Simulation summary

Th2TiIr3Al8 (Cmcm) by r2SCAN => unit-cell volume (Z = 4) 978.3 Å³
CaCuAlSb2 (P3m1) by PBEsol => conventional cell volume 126.3 Å³, number of formula units Z 1
La6In2ON (Fm-3m) by r2SCAN => cell volume V 1068 Å³, number of atoms in the cell 40, volume per atom 26.71 Å³
Ni2Co3Pd (P-6m2) by PET-OMat-S (machine-learned potential) => unit-cell volume 70.32 Å³, number of formula units Z 1, volume per atom 11.72 Å³
Sr3Hg2SnGe (C2/c) by PET-MAD-S 1.6 (machine-learned potential) => cell volume V 873.3 Å³, number of formula units Z 4
CdAl4SbP3Se (Pm) by HSE06 => conventional cell volume (Z = 2) 468.8 Å³
In3Ga3AlSb7 (R3m) by CHGNet 0.3.0 (machine-learned potential) => cell volume (hexagonal axes, 42 atoms) 1371 Å³
AgCu2Al (R-3m) by PBE => cell volume (hexagonal axes) 337.5 Å³, number of atoms in the cell 24, volume per atom 14.06 Å³
MgAg2SnS4 (P-42m) by rVV10 => volume of the conventional unit cell (Z = 1) 196.3 Å³
lutetium orthoniobate (LuNbO4) (P4/nbm) by r2SCAN+D3(BJ)-ATM => cell volume (12 atoms) 139.3 Å³
β-gallium monoselenide by r2SCAN+D3(BJ) => conventional cell volume (8 atoms) 196.5 Å³
CdGa7 (Fm-3m) by PBEsol => cell volume V (32 atoms) 583.6 Å³
Sr8Ag2Zn (Cm) by r2SCAN => cell volume (Z = 2) 946.7 Å³, volume per atom 43.03 Å³
PtNi3Ti2Si2 (Pm) by SevenNet-l3i5 (machine-learned potential) => volume of the conventional unit cell (8 atoms) 104.2 Å³
Si4C (I41/amd) by Tersoff (force field) (remark: doubtful: it relaxed to a cell whose proportions differ from the given one's by over 8%) => unit cell volume (Z = 4) 306.5 Å³, volume per atom 15.33 Å³
V2Se5 (I4/mmm) by PBEsol => volume of the unit cell 468.3 Å³, number of atoms in the cell 14
Li3NHBr (R3m) by r2SCAN => conventional cell volume (hexagonal axes) 220.3 Å³, number of formula units Z 3, volume per atom 12.24 Å³
KNaH2S2 (Pm) by PBE => volume of the conventional unit cell (6 atoms) 130.4 Å³, volume per atom 21.73 Å³
TaHfMoRh (P4mm) by HSE06 => unit cell volume 67.47 Å³, number of atoms in the cell 4
TiGeO4 (F-43m) by MACE-MPA-0+D3(BJ) (machine-learned potential) => cell volume 550.6 Å³, number of atoms in the cell 24
SiGe3 (P-4m2) by LDA => unit cell volume 87.46 Å³, number of formula units Z 1, volume per atom 21.86 Å³
Mn5FePt2Ni8 (P-1) by r2SCAN (remark: doubtful: this method may have relaxed the cell to another structure than the given one) => conventional cell volume (16 atoms) 198.2 Å³
Zr2SnSiO8 (I-4m2) by rigid-ion Morse (force field) => unit-cell volume 292.4 Å³, number of formula units Z 2, volume per atom 12.18 Å³
CaRh3InGe (P-6m2) by LDA => volume of the unit cell 106.7 Å³, number of atoms in the cell 6